When rock salt RbF [Fm-3m, #225] is calculated with r²SCAN, the cell volume V (8 atoms) is 179.0 Å³. When monoclinic ZrSn2F8 [C2/m, #12] is calculated with r²SCAN+rVV10, the volume of the conventional unit cell (22 atoms) is 367.8 Å³ and the volume per atom is 16.72 Å³.